Formula & Space group & Functional & Remark & Result \\
\hline
As2In2TeZn & #44 & DFT-r2SCAN & - & cell volume (12 atoms) 342.4 Å³ \\
CaGa4 & #139 & DFT-r2SCAN & - & cell volume (Z = 2) 198.4 Å³ \\
Ba4FO3 & #221 & DFT (LDA) & - & cell volume (8 atoms) 159.7 Å³ \\
H2TeZr & #160 & MACE-MPA-0 (machine-learned potential) & - & cell volume (hexagonal axes) 168.1 Å³; number of atoms in the cell 12; volume per atom 14.01 Å³ \\
Hf3Zr3Si2O16 & F222 & MACE-MPA-0+D3(BJ) (machine-learned potential) & - & cell volume 1022 Å³; number of formula units Z 4 \\
BrC7F4N & #33 & r2SCAN+rVV10 & - & cell volume (Z = 4) 703.0 Å³; volume per atom 13.52 Å³ \\
WZ InP & - & DFT-r2SCAN & - & cell volume 102.9 Å³; number of atoms in the cell 4 \\
F5MnRb2 & #123 & DFT-HSE06 & not the ground state & cell volume 156.7 Å³; number of formula units Z 1 \\
Pd3S8V2 & #164 & HSE06+D3(BJ) & - & cell volume 276.0 Å³; number of formula units Z 1 \\
MnCu4Hg5 & P4/mmm & MACE-MPA-0 (machine-learned potential) & - & cell volume (Z = 1) 171.2 Å³ \\
Ba2O6PoTi & #148 & r2SCANh & - & cell volume (hexagonal axes, Z = 3) 439.5 Å³; volume per atom 14.65 Å³ \\
HfTaTe6Zr & #8 & r2SCAN+D3(BJ) & - & cell volume (Z = 2) 528.3 Å³ \\
NaNbO6Rh2 & #146 & DFT-r2SCAN & - & cell volume (hexagonal axes) 2669 Å³; number of formula units Z 24; volume per atom 11.12 Å³ \\
Ag4Au3CuSb4 & #121 & HISS & - & cell volume (24 atoms) 497.6 Å³; volume per atom 20.73 Å³ \\
olivine-type Mg2S4Sn & - & DFT-r2SCAN & - & cell volume 609.8 Å³; number of formula units Z 4 \\
MoSTa & #129 & r2SCAN+rVV10 & - & cell volume (Z = 2) 99.06 Å³; volume per atom 16.51 Å³ \\
CuV & #221 & DFT-HSE06 & - & cell volume 25.37 Å³; number of formula units Z 1; volume per atom 12.69 Å³ \\
rock-salt NZr & - & DFT-PBE & - & cell volume (Z = 4) 96.35 Å³ \\
Ca2O4Ti & #139 & MACE-MPA-0 (machine-learned potential) & - & cell volume 178.2 Å³; number of formula units Z 2; volume per atom 12.73 Å³ \\
LaZn & #221 & DFT (LDA) & - & cell volume 48.63 Å³; number of formula units Z 1 \\
1T-Cl2Fe & - & vdW-DF & - & cell volume 68.54 Å³; number of formula units Z 1 \\
pyrite-type RuSe2 & - & rev-vdW-DF2 & - & cell volume (12 atoms) 213.7 Å³ \\
LaMgN3Ti & #63 & DFT-r2SCAN & - & cell volume (24 atoms) 307.0 Å³ \\
Ga3AlN4 & Cm & PET-OMAD-S (machine-learned potential) & - & cell volume 178.4 Å³; number of atoms in the cell 16; volume per atom 11.15 Å³ \\